DFT results

PET-MAD-S 1.6 (machine-learned potential) run on orthorhombic La2TlTe (No. 63) finished: unit-cell volume (16 atoms) = 532.5 Å³
DFT (PBEsol) run on rhombohedral Mg2Hg3SeTe4 (No. 160) finished: conventional cell volume (hexagonal axes, 30 atoms) = 986.6 Å³, volume per atom = 32.89 Å³
r2SCAN+rVV10 run on monoclinic Hg3In2Te6 (No. 5) finished: unit cell volume (Z = 2) = 762.7 Å³, volume per atom = 34.67 Å³
DFT (PBEsol) run on monoclinic TaWGe2Si2 (No. 8) finished: unit cell volume = 175.6 Å³, number of atoms in the cell = 12